Compound & Symmetry & Theory & Conventional cell volume (4 atoms) [Å³] \\
\hline
TiAgCuRu & P4mm & r2SCAN & 58.33 \\